Formula & Symmetry & Functional & Offset of the lowest direct gap above the band gap computed with DD-r²SCANH [eV] \\
\hline
ordered K$_{0.5}$Na$_{0.5}$SnCl$_3$ & R3 & DD-r²SCANH with spin-orbit coupling & 0.04 \\
KSn$_2$Se$_4$ & Cm & DD-r²SCANH with spin-orbit coupling & 0.18 \\
AgZnGaTe$_3$ & I$\bar{4}$2d & DD-r²SCANH with spin-orbit coupling & 0.00 \\